Computed values

With HSE06, we obtain for CdCuSbSe$_4$ [I$\bar{4}$] a calculated band gap of 1.0 eV.

Calculations on Fe2O3 [P3121] with PBE yield a maximum local magnetic moment of 3.02 Bohr magnetons, a magnetisation μ$_{0M}$ of 0.00 T and an energy of the lowest non-ferromagnetic order relative to the ferromagnetic state of -639 meV per magnetic atom. When Fe2O3 (α, corundum, R-3c) is measured, the ordered moment is 5 μB (for Fe). When Fe2O3 (γ, inverse spinel, Fd-3m) is measured, the saturation magnetisation is 0.519 T.

Calculations on Li2FeO3 [C2/m] with r²SCANh yield an E$_g$ (r2SCANh) of 1.92 eV and a ΔE$_g$ (smallest vertical gap minus band gap, r²SCANh) of 0.03 eV.

Calculations on PdSSe [Pca2$_1$] with rVV10 yield a formation enthalpy of -0.3 eV per atom.